First-principles data

Rb4Au2O in C2/m was studied in DFT (r2SCAN), where its conventional cell volume (14 atoms) equals 461.0 Å³ and its volume per atom equals 32.93 Å³.